Computed values

## Mg3Ta6O11 (P-3m1), at 600 K
r2SCAN results
median MFP of heat-carrying phonons: 59 nm
κ-weighted median phonon speed: 3.1 km s⁻¹
median lifetime of heat-carrying phonons: 19 ps

## Bi2NiGaO6 (R3), at 300 K
r2SCAN+U results
median MFP of heat-carrying phonons: 59 nm
κ-weighted median phonon speed: 2.4 km s⁻¹
median lifetime of heat-carrying phonons: 21 ps